{"compound": "orthorhombic Cu2SrO3", "space_group": "Cmmm", "method": "HSE12s", "unit cell volume (12 atoms) [Å³]": 157.5}
{"compound": "monoclinic Cu4K4OCl10", "space_group": "C2/c", "method": "r2SCAN+U", "unit cell volume (Z = 4) [Å³]": 1894}
{"compound": "InZrI3", "space_group": "P-31m", "method": "r2SCAN+rVV10", "unit cell volume [Å³]": 1181, "number of atoms in the cell": 30}
{"compound": "RaAgSF", "space_group": "P4/nmm", "method": "MS-PBEl", "unit cell volume [Å³]": 181.5, "number of formula units Z": 2}